Compound  Space group  Functional  Result
CsRbO₂  C2/c, #15  DFT-PBEsol  cell volume 376.8 Å³; number of formula units Z 4
ordered AgCl₀.₅Br₀.₅  Fmm2, #42  DFT-r2SCAN  cell volume 1005 Å³; number of atoms in the cell 32
La3Pt8  P-4m2  DFT-r2SCAN  cell volume (11 atoms) 231.6 Å³
TaVWRu  P4mm, #99  mBEEF  cell volume 59.18 Å³; number of atoms in the cell 4
LuCoC₂  Amm2, #38  r²SCAN+rVV10  cell volume 89.34 Å³; number of formula units Z 2
SnPtTe₄  P2/m, #10  MACE-MPA-0 (machine-learned potential)  cell volume 169.8 Å³; number of formula units Z 1
In2GaSb3  Pm  MACE-MPA-0 (machine-learned potential)  cell volume (Z = 2) 407.1 Å³
SiTa  I-4m2, #119  DFT-PBEsol  cell volume (Z = 2) 65.91 Å³; volume per atom 16.48 Å³
Ac₂TeSeF₂  P4/nmm, #129  r²SCAN+rVV10  cell volume (Z = 2) 287.3 Å³
Al₃V₃As₈  P-6, #174  DFT-PBEsol  cell volume (14 atoms) 336.2 Å³
Ba2Mg2TeSe3  Pm  SevenNet-l3i5 (machine-learned potential)  cell volume (8 atoms) 243.2 Å³
Sr₃PbF₈  I4/mmm, #139  r²SCAN+rVV10  cell volume (Z = 2) 389.5 Å³; volume per atom 16.23 Å³
ZnGaSn₂  R3m, #160  DFT-r2SCAN  cell volume (hexagonal axes) 281.6 Å³; number of atoms in the cell 12; volume per atom 23.47 Å³
NaBiCuBr₅  C2/c, #15  r²SCAN+rVV10  cell volume (32 atoms) 983.7 Å³
AgAl₂  Pmmn, #59  DFT-r2SCAN  cell volume (Z = 2) 97.62 Å³
Rb₂Ca(CO₃)₂  R-3m, #166  DFT-r2SCAN  cell volume (hexagonal axes, 33 atoms) 483.8 Å³; volume per atom 14.66 Å³
Ca₂₄Mg₇PtO₃₂  Fmmm, #69  DFT-r2SCAN  cell volume (256 atoms) 3274 Å³; volume per atom 12.79 Å³
CsCuTcBr₆  P312, #149  r²SCAN+rVV10  cell volume (9 atoms) 310.7 Å³; volume per atom 34.52 Å³
BaMg2SbBi  Cm  DFT (LDA)  cell volume (10 atoms) 317.4 Å³; volume per atom 31.74 Å³
RhPtAgAl  F-43m, #216  r²SCAN+SOC  cell volume (16 atoms) 241.2 Å³
CoNiB2  Amm2  PET-OMat-S (machine-learned potential)  cell volume (Z = 2) 63.31 Å³
KNbSe₂  P2₁/m, #11  r²SCAN+rVV10  cell volume 183.9 Å³; number of atoms in the cell 8; volume per atom 22.99 Å³
Fr₂Li₃I₂Br₃  C2/m, #12  PET-MAD-S 1.6+D3(BJ) (machine-learned potential)  cell volume (20 atoms) 685.6 Å³
ordered Mg₀.₇₅Zn₀.₂₅O  Cmmm, #65  DFT-HSE06  cell volume 150.4 Å³; number of atoms in the cell 16; volume per atom 9.400 Å³